Calculated properties

| compound | symmetry | method | result |
|---|---|---|---|
| LaN3Nb2 | Immm, #71 | r2SCAN | magnitude of the Nb quadrupole coupling constant 71.1 MHz; highest-frequency Nb NQR line 11.8 MHz |
| As2CaLaPd5 | P4/mmm, #123 | r2SCAN | magnitude of the La quadrupole coupling constant 24.6 MHz; highest-frequency La NQR line 5.28 MHz; V_zz at the As nucleus 18.2 ×10²¹ V/m²; EFG asymmetry (As) 0.00; magnitude of the As quadrupole coupling constant 137 MHz; highest-frequency As NQR line 68.3 MHz |